DFT results

1. Aurivillius-phase strontium bismuth tantalum oxide (Cmc21), Vac_Bi: r2SCAN with HSE06 band edges (remark: further charges may be stable) number of unpaired electrons per defect of charge +2 1, number of unpaired electrons per defect of charge +1 2, number of unpaired electrons per defect of charge -3 0.00
2. monoclinic CaS3O10(001) surface (P21/c), outermost layer O (out of 3 O), subsurface O, S, O, 2 O (out of 3 O), SO, O, O, CaO2, 2 S, CaO2, O, O, SO, 3 O, O, S, O, O, S, O, 3 O, SO and 2 O: DFT-r2SCAN surface energy per unit area 0.17 J/m^2
3. orthorhombic potassium barium oxide (KBa2O) (Cmme): r2SCAN+rVV10 maximum atomic magnetic moment μ_max 0.07 Bohr magnetons, saturation magnetisation μ_0M_s 0.00 T, magnitude of the spin polarisation P at the Fermi energy 0.00 %
4. tetragonal platinous sulfide, holes: PBEsol on HSE06 bands + spin-orbit coupling (remark: Along at least one direction, the mobility isn't converged) effective density of states N_eff at room temperature 1.6 ×10¹⁹ per cm³, calculated Seebeck coefficient S at room temperature and 1 × 10¹⁸ cm⁻³ 440 μV K⁻¹, modelled peak thermoelectric power factor at room temperature 44 μW/(cm K²), electronic contribution to the dielectric constant 11.2, static dielectric constant 12.2, high-energy cut-off of the phonon spectrum 57 meV